DFT results

DFT (r2SCAN) predicts that Sr2AgMg (Amm2) has a D_calc of 3.590 g/cm^3, an average nearest-neighbor distance of 3.168 Å, a length of lattice vector a of 4.704 Å, a length of lattice vector b of 4.831 Å, a c-axis lattice parameter of 12.52 Å and an average distance from the Mg site to its 2 nearest neighbors of 2.812 Å.
DFT (r2SCAN) predicts that orthorhombic Rb4BaSi3O9 (Ama2, orthorhombic) has a Si–O nearest-neighbor distance of 1.60 Å, a Ba–O nearest-neighbor distance of 2.59 Å and a Rb–O nearest-neighbor distance of 2.75 Å.
a dielectric-dependent hybrid+SOC predicts that the β-In0.25Al0.75GaO3/β-Ga0.5Al1.5O3 interface on a (010) β-AlGaO3 substrate has an Ec(β-Ga0.5Al1.5O3) - Ec(β-In0.25Al0.75GaO3) of 1.05 eV, a calculated band gap of β-In0.25Al0.75GaO3 of 5.66 eV and a calculated band gap of β-Ga0.5Al1.5O3 of 6.93 eV.
r²SCAN shifted to the HSE06 gap predicts that monoclinic Cu2ZnIn2S5 (Cm, monoclinic) has a long-wavelength index of refraction of 2.63, an ε∞ of 6.89, a refractive index n (λ = 589 nm) of 2.76, an optical birefringence (λ → ∞) of 0.090, a 589 nm birefringence of 0.183 and an absorption threshold for vertical transitions at α = 1 μm⁻¹ of 1.26 eV.
r²SCAN+U predicts that LiNi3O4 (C2/m) has a bulk modulus B of 179 GPa.
DFT (r2SCAN) gives Na2LiCaCuMo3O12 (Ibca) a V/N of 12.8 Å³/atom.
r²SCAN+SOC gives p-type conduction in trigonal InGeSe3 (P-31m, trigonal) (remark: The undoped crystal's own electrons and holes change the coefficient by 10 μV/K or more up to 10¹⁸ per cm³ at 900 K, and the second set's often at heavier doping and lower temperature too. Those values hang on the gap, and on giving electrons and holes the same relaxation time. r2SCAN usually makes a gap too narrow. HSE06 gives these bands a gap of 1.38 eV) a maximum power factor per unit relaxation time (PF/τ) at 300 K of 16 ×10¹⁰ W/(m K² s), a maximum power factor per unit relaxation time (PF/τ) at 600 K of 33 ×10¹⁰ W/(m K² s) and a maximum power factor per unit relaxation time (PF/τ) at 900 K of 47 ×10¹⁰ W/(m K² s).
DFT (r2SCAN) predicts that monoclinic Sr2ZnPN (P2_1/m, monoclinic) has a P a-axis RMS displacement at 298 K of 0.093 Å, a u_rms(P) along b at 298 K of 0.080 Å, a √⟨u_c²⟩ of P at 298 K of 0.109 Å, a N a-axis RMS displacement at 298 K of 0.084 Å, a u_rms(N) along b at 298 K of 0.093 Å and a √⟨u_c²⟩ of N at 298 K of 0.102 Å.
r²SCAN+rVV10 predicts that monoclinic RbGeBr2F (P2_1/m, monoclinic) has an electron effective mass along the b axis of 0.35 m_0, an effective electron mass at 6° to the ab-plane normal of 1.1 m_0 and an electron effective mass at 6° from the a axis of 1.7 m_0.
DFT (r2SCAN) predicts that cubic Ti2C has an enthalpy of formation of -0.75 eV/atom.
r²SCAN+rVV10 gives trigonal CsAgSnCl6 (P312, trigonal) an energy above the convex hull of 63 meV/atom, a cohesive energy Ec of 3.07 eV/atom, a D_calc of 3.16 g/cm^3 and a formation energy E_f calculated with spin–orbit coupling (SOC) of -1.367 eV/atom.
r²SCAN+SOC gives holes in CuZn2AlTe4 (I-42m) a maximum power factor per unit relaxation time (PF/τ) at 300 K of 5.8 ×10¹⁰ W/(m K² s), a maximum power factor per unit relaxation time (PF/τ) at 600 K of 18 ×10¹⁰ W/(m K² s) and a maximum power factor per unit relaxation time (PF/τ) at 900 K of 35 ×10¹⁰ W/(m K² s).
r²SCAN+rVV10 predicts that CsMnNpS3 (P21/m) has a V/N of 29.5 Å³/atom.
DFT (r2SCAN) predicts that rhombohedral MgCr2HfS6 (R3, rhombohedral) has a number of 3d electrons per chromium atom in filled states of 4.7, an occupied Cr 3d band center relative to the valence band maximum of -2.19 eV, a number of 5d electrons per hafnium atom in filled states of 2.5, a number of 3p electrons per sulfur atom in filled states of 4.8 and an occupied S 3p band center relative to the valence band maximum of -2.65 eV.
strained cells' levels (r²SCAN, without spin-orbit coupling) predicts that Cd4TeSe3 (P-43m) has a deformation potential constant E1 for electrons of 3.9 eV.
DFT (r2SCAN) gives Y2Ru3Ge (R-3m) a number of 4p electrons per germanium atom in filled states of 2.9 and an EF-referenced center of mass of the occupied Ge 4p partial DOS of -3.80 eV.
DFT (r2SCAN) gives 119Sn Mössbauer spectroscopy of orthorhombic MgSnN2 a Sn isomer shift relative to CaSnO3 or SnO2 of 0.91 mm/s, a Sn quadrupole splitting of 0.17 mm/s, a main component Vzz of the EFG tensor at Sn of -1.91 ×10²¹ V/m² and a ηQ(Sn) of 0.79.
DFT (r2SCAN) predicts that 99Ru Mössbauer spectroscopy of tetragonal RuIr3Ga4 (I4/mmm, tetragonal) has an isomer shift (IS) at the Ru site relative to Ru metal of -0.67 mm/s, a Ru quadrupole coupling constant of 0.06 mm/s, a main component Vzz of the EFG tensor at Ru of 0.77 ×10²¹ V/m² and a ηQ(Ru) of 0.00.
r²SCAN+rVV10 predicts that orthorhombic KAgUSe3 (Cmcm, orthorhombic) has an electron effective mass of 4.60 m_0.
DFT (LDA) gives orthorhombic Rh3Co2 (Cmmm, orthorhombic) a magnetic moment per atom of 0.78 Bohr magnetons per atom.
hybrid DFT (HSE06) gives rhombohedral YBiMg2O6 (R3, rhombohedral) a calculated direct gap Eg^dir of 3.51 eV, a calculated E_gap with SO coupling of 3.43 eV and a calculated direct gap Eg,dir with spin-orbit coupling included of 3.53 eV.
PET-OMat-S (machine-learned potential) gives NpSi3 (P4/mmm) (+1.6% biaxial strain in the (001) plane) a V/N of 16.4 Å³/atom.
r²SCAN+rVV10 with HSE06 band edges predicts that the Nd2O2Te(102)/SrTiO3(100) heterointerface (remark: 4f levels left out) has an Ev(Nd2O2Te) - Ev(SrTiO3) of 2.55 eV and an Ec(Nd2O2Te) - Ec(SrTiO3) of 1.39 eV.
r²SCAN+U gives rhombohedral ZnCr2SnO6 (R3, rhombohedral) a me* in the ab plane of 1.6 m_0 and an electron m* (∥ c) of 2.3 m_0.
DFT (r2SCAN) predicts that orthorhombic ScTaPt2Sn2 (Pmn2_1, orthorhombic) has an average Bader volume per Sc atom of 11.3 Å³, an average Bader volume per Ta atom of 15.7 Å³, an average Bader volume per Pt atom of 26.6 Å³ and an average Bader volume per Sn atom of 22.2 Å³.
DFT (r2SCAN) predicts that 119Sn Mössbauer spectroscopy of orthorhombic Mg5InSn2 (Immm, orthorhombic) has a Sn isomer shift relative to CaSnO3 or SnO2 of 2.25 mm/s, a Sn quadrupole splitting of -1.57 mm/s, a main component Vzz of the EFG tensor at Sn of 17.1 ×10²¹ V/m² and a ηQ(Sn) of 0.82.
r²SCAN+rVV10 predicts that Pca21 HfO2(100) on Im-3m Ta(100) (remark: this method missed its lab check) has a static relative permittivity of the film normal to the interface of 18.5.
DFT-PBEsol gives cubic BaSrLaRuO6 (F-43m, cubic) (remark: not the ground state) an enthalpy of formation of -2.44 eV/atom.
SevenNet-l3i5 (machine-learned potential) gives tetragonal BaAg2As2 (I4/mmm, tetragonal) a lowest zone-center optical phonon frequency (negative if imaginary) of 27.62 cm^-1.
r²SCAN+rVV10 predicts that orthorhombic ordered In2Se0.5S2.5 (Pmmn, orthorhombic) has an energy above the convex hull of 69 meV/atom, a cohesive energy Ec of 3.55 eV/atom and a D_calc of 4.77 g/cm^3.
BLYP predicts that orthorhombic Pt4AgTiCu4 (Pmmm, orthorhombic) (remark: doubtful: it includes the strain energy of another functional's geometry) has an enthalpy of formation of -0.28 eV/atom.
r²SCAN+rVV10 predicts that rhombohedral Y8AuGe3Te4 (R-3m, rhombohedral) has a CIELAB lightness L* of 66, a CIE 1976 a* coordinate of 2, a b* (CIELAB color) of 1 and a metric chroma C*ab of 3.